DFT results

HgAsAlSeTe3 (P1, triclinic); HSEsol; calculated band gap 1.31 eV
Li2AlGaSe4 (C2); r2SCAN+rVV10; calculated band gap 3.08 eV